Computed values

r²SCAN+rVV10 run on HI in C2/c finished: nearest-neighbour H–I distance = 1.64 Å